First-principles data

HSE06 hybrid DFT run on PbBAsO5 (P31) finished: cell volume V = 310.3 Å³, number of atoms in the cell = 24
AM05 run on antifluorite Mg2Ge (Fm-3m) finished: cell volume V = 259.4 Å³, number of atoms in the cell = 12
r2SCAN meta-GGA run on HfMn3 (P3m1, No. 156) finished: cell volume V = 186.7 Å³, number of formula units Z = 3
EAM (force field) run on Cu2Al3 (P-3m1) finished: cell volume V = 68.62 Å³, number of formula units Z = 1